DFT results

ordered Zr0.5Ti0.5Se2 (C2/m, No. 12)
functional: rVV10
unit cell volume: 291.6 Å³
number of atoms in the cell: 12

RbZnP (P-6m2, No. 187)
functional: GGA-PBEsol
unit cell volume (Z = 1): 76.44 Å³

Sc4Cu2ZnAl (R-3m)
functional: GGA-PBEsol
unit cell volume (hexagonal axes): 422.5 Å³
number of atoms in the cell: 24
volume per atom: 17.60 Å³

B2PN (Pm, No. 6)
functional: rev-vdW-DF2
unit cell volume: 197.5 Å³
number of formula units Z: 4

cubic Laves phase CaAl2
functional: AM05
unit cell volume: 498.5 Å³
number of formula units Z: 8

LiYSiSe4 (P21, No. 4)
functional: r2SCAN+rVV10
unit cell volume (14 atoms): 343.1 Å³

D022-TiGa3
functional: GGA-PBE
unit cell volume: 128.4 Å³
number of formula units Z: 2
volume per atom: 16.05 Å³

Co3PdSi4 (R3, No. 146)
functional: r²SCAN
unit cell volume (hexagonal axes): 273.2 Å³
number of atoms in the cell: 24

Si3Ge5 (P-43m)
functional: GFN1-xTB (tight binding)
unit cell volume (8 atoms): 187.4 Å³

PtFePdNi (P2/m, No. 10)
functional: SevenNet-0 (machine-learned potential)
unit cell volume (4 atoms): 54.25 Å³

Si9O16(OH)4 (I-4, No. 82)
functional: r2SCAN+rVV10
unit cell volume (Z = 2): 900.2 Å³

ZnCN2 (R-3m, No. 166)
functional: GGA-PBEsol
unit cell volume (hexagonal axes): 126.1 Å³
number of formula units Z: 3